DFT results

Tl2MnI2Br2 in C2/m
functional: r2SCAN+U+rVV10
monolayer EA: 2.49 eV
vertical distance between the top and bottom atoms of a layer: 4.25 Å
center-to-center distance between adjacent layers in the bulk: 7.09 Å
minimum interlayer atom–atom distance: 3.67 Å

CoGeSi in F-43m
functional: RPA@r2SCAN
enthalpy of formation: -0.12 eV/atom

hexagonal WC(10-10) covered by cubic MgAl2O4(100)
functional: r2SCAN+rVV10
remark: this method missed its lab check
out-of-plane static εr of the film: 7.96

PbCo2V2O8 in I41cd
functional: r2SCAN+U
energy offset ΔE to the next same-spin valence band: 0.00 eV

Tl2Ga2S3Se in R3m
functional: vdW-DF3-opt2
remark: doubtful: it includes the strain energy of another functional's geometry
enthalpy of formation: -0.38 eV/atom

Y2Ge5 in Pmmn
functional: r²SCAN
current spin polarization P (majority minus minority): 0.00 %
minimum plasma frequency over all directions: 1.59 eV
largest principal value of the plasma frequency tensor: 6.05 eV
resistivity–mean free path product: 17.0 10⁻¹⁶ Ω m²
product of bulk resistivity and mean free path along the most favourable axis: 11.3 10⁻¹⁶ Ω m²
resistivity–mean free path product along the least favorable axis: 106.2 10⁻¹⁶ Ω m²

WRu3 in Pmmn
functional: HSE
calculated Eg: 0.00 eV

TiCrAg in P4/nmm
functional: r²SCAN
DOS(EF): 0.29 per eV per atom

ScMnGa2 in Cmcm
functional: r²SCAN
K0: 90 GPa

Ca3Fe2O6 in I4/mmm
functional: r2SCAN+U
energy above hull (E_hull): 43 meV/atom
ρ: 3.97 g/cm3

MgPdAs in F-43m
functional: r²SCAN
minimum magnesium–palladium bond distance d_min: 2.61 Å
minimum palladium–arsenic bond distance d_min: 2.61 Å

MgCd2ZnTe4 in P3m1
functional: r²SCAN
directionally averaged hole effective mass (harmonic mean): 0.306 m₀